Crystal & Space group & Case & Theory & Result \\
\hline
Tc₂SnF₈ & C2/m & - & r²SCAN+rVV10 shifted to the HSE06 gap & n(589 nm) at 6° from the a axis 1.89; nb(589 nm) 1.92; refractive index n for 589 nm light polarised almost normal to the a–b plane 2.43 \\
AgZn2InTe4 & I-42m & - & HSE06+SOC & intrinsic a-axis thermopower at 900 K -444 μV/K; thermopower S (undoped, c direction, 900 K) -423 μV/K \\
HgCu₂SiTe₂Se₂(110) surface & C2 & terminated by a half layer of Hg over Te, from the bulk band edges & r²SCAN+rVV10 & conduction band minimum below the vacuum level 4.4 eV \\
Ga₃Ti₁₀Sb₃ & P6̄2m & - & r²SCAN & CIELAB lightness L* 77; redness (a*) 1; yellowness (b*) 11; C* value in CIELAB color space 11 \\
alpha-aluminium oxide & - & copper interstitial defect & r²SCAN with HSE06 band edges & (3+/2+) triple donor level above the valence band 1.25 eV; (3+/2+) triple donor level below the conduction band 6.84 eV; (2+/1+) double donor level above the valence band 2.89 eV; (2+/1+) double donor level below the conduction band 5.21 eV \\
Zn₂Cd₂MgS₅ & Imm2 & biaxial ε∥ = +0.5%, (001) plane & HSE06 & a-axis length 4.005 Å; lattice parameter b 4.006 Å; unit cell dimension c 28.29 Å; D_calc 3.953 g cm⁻³; average nearest-neighbor distance 2.437 Å; minimum first-shell coordination distance d_min of Cd 2.530 Å \\
Al₃La₂Ge & Pmm2 & - & r²SCAN & reflectivity (450 nm) 45 %; reflectivity (550 nm) 46 %; reflectivity (633 nm) 52 %; reflectivity (650 nm) 54 % \\
Ca₄O₃F₂ & C2/m & for T = 300 K & r²SCAN & κ-weighted median phonon group velocity for transport along the most conductive direction 2.8 km s⁻¹; τ_median of heat carriers along the axis of largest κ 4.2 ps \\